Calculated properties

| Compound | Symmetry | Functional | Result |
|---|---|---|---|
| GdRbTe3Zn | No. 63 | r2SCAN+rVV10 | mh* along a 0.20 m_e; hole effective mass along [010] 2.0 m_e; hole effective mass along the c axis 2.0 m_e |
| Rb2Sc2NpSe6 | C2/m | r2SCAN+rVV10 | hole effective mass along [010] 3.1 m_e; mh* along a 5.1 m_e |
| CsO3TiTl | No. 63 | DFT-r2SCAN | mh* along a 1.1 m_e; hole effective mass along the c axis 3.7 m_e; hole effective mass along [010] 10 m_e |
| Br2Cl2KNbO | No. 5 | r2SCAN+rVV10 | hole effective mass along [010] 1.5 m_e; hole effective mass mh* at 14° to the [101] axis 3.7 m_e; hole effective mass mh* at 18° to the [10−1] axis 4.4 m_e |
| AsHSrZn | No. 129 | DFT-r2SCAN | hole eff. mass (ab plane) 0.54 m_e; hole effective mass along the c axis 26 m_e |
| ClLi2RbSe | No. 107 | r2SCAN+rVV10 | hole eff. mass (ab plane) 1.2 m_e |
| C18H10N2O2S2 | No. 9 | r2SCAN+rVV10 | hole effective mass along the c axis 3.3 m_e |
| AgLiS | No. 70 | DFT-r2SCAN | mh* along a 0.24 m_e; hole effective mass along [010] 2.1 m_e; hole effective mass along the c axis 4.1 m_e |
| C12H8MnN4S2 | No. 15 | r2SCAN+rVV10 | hole effective mass along [010] 46 m_e |
| α-Hg2MoO4 | - | r2SCAN+rVV10 | hole effective mass mh* at 10° to the [10−1] axis 0.40 m_e; hole effective mass mh* at 24° to the [101] axis 0.88 m_e; hole effective mass along [010] 1.1 m_e |
| AgCu4(AsO4)3 | C2/c | DFT-r2SCAN | mh* (3° from c) 2.7 m_e; effective hole mass along a direction tilted 3° from the normal to the b–c plane 17 m_e |
| Cl6W | No. 164 | r2SCAN+rVV10 | hole eff. mass (ab plane) 2.5 m_e; hole effective mass along the c axis 3.0 m_e |
| F4PdRb | No. 15 | DFT-r2SCAN | hole effective mass along [010] 1.4 m_e; hole effective mass along the c axis 2.3 m_e; effective mass of holes normal to the (100) plane 39 m_e |
| Co2O16P5 | No. 13 | r2SCAN+U | mh* along a 2.8 m_e; hole effective mass along [010] 2.8 m_e |
| C18H6F18N2 | P-1 | r2SCAN+rVV10 | hole effective mass mh* at 2° to the [1−10] axis 2.4 m_e; effective mass of holes in the [110] direction 8.3 m_e |
| AgI4KLi2 | No. 121 | r2SCAN+rVV10 | hole eff. mass (ab plane) 4.5 m_e; hole effective mass along the c axis 2.5 m_e |